We ran GGA-PBEsol on CoAg (space group Pm-3m) (remark: another spin order may be lower) and found that its net magnetic moment per formula unit is 1.60 μB.

We ran r2SCAN+D4 on Li6GaAs3 (space group R-3c, #167) and found that its net magnetic moment is 0.00 μB/formula unit.

We ran r2SCAN meta-GGA on Ta6Mo5Ni (space group Immm, #71) and found that its magnetic moment is 0.00 μB/formula unit.

We ran r2SCAN meta-GGA on Mn4Co4Ni4GeSi3 (space group P-43m, #215) and found that its magnetic moment per formula unit is 23.58 μB.

When Ca5CrN5 (space group C2/m, #12) is calculated with r2SCAN+rVV10, the net magnetic moment per formula unit is 0.00 μB.

We ran r2SCAN meta-GGA on K2S2O7 (space group C2/c) and found that its net magnetic moment is 0.00 μB per formula unit.

When Na5AuBi2 (space group P-6m2, #187) is calculated with r2SCAN+rVV10, the magnetic moment per formula unit is 0.00 μB.

We ran PW91 on LuFe2O4 (space group C2/m) and found that its total spin moment is 0.00 μB per formula unit.

When scheelite-type scandium vanadate is calculated with r2SCAN meta-GGA, the total spin moment per formula unit is 0.00 μB.

We ran r2SCAN+rVV10 on AgCu2TaSe4 (space group P-42m, #111) and found that its total spin moment is 0.00 μB/formula unit.

We ran GGA-PBEsol on Mg2MoInO6 (space group R3, #146) (remark: another spin order may be lower) and found that its magnetic moment per formula unit is 1.0 μB.

When MnRuAl (space group P3m1, #156) is calculated with GGA-PBE, the total spin moment per formula unit is 0.16 μB.

When LaFeO3 (space group Pm-3m) is calculated with LDA (VWN) (remark: another spin order may be lower), the magnetic moment per formula unit is 2.7 μB.

When BiTe (bismuth monotelluride) (space group Fm-3m, #225) is calculated with r2SCAN+rVV10, the total magnetic moment is 0.00 μB per formula unit.

We ran r2SCAN meta-GGA on Mg3Co2 (space group P4_132, #213) and found that its net moment is 3.12 μB/formula unit.

We ran r2SCAN meta-GGA on LaPd (space group Pnma, #62) and found that its net moment is 0.00 μB per formula unit.